In<sub>2</sub>AlSb<sub>3</sub> in I-4m2, No. 119; r2SCAN+rVV10; magnetic moment: 0.00 μB/formula unit